Q: What does DFT-HSE06 give for the S 2p3/2 core level of CdInPS (space group R3m)?
A: The binding energy EB (E_VBM = 0) is 160.65 eV.

Task: estimate the DFT-HSE06 result for C 1s core electrons in C4H6PtS6 (space group P2_1/c, monoclinic).
Answer: binding energy EB (E_VBM = 0) 284.10 eV